Simulation summary

According to r2SCAN, orthorhombic Ti₃MoIr (space group Cmcm) has a shear modulus of 87.0 GPa, a Young's modulus of 225 GPa, a Poisson ratio of 0.29, a density of 9.19 g/cm³, a hydrostatic bulk modulus of 178 GPa and a universal anisotropy index of 0.27.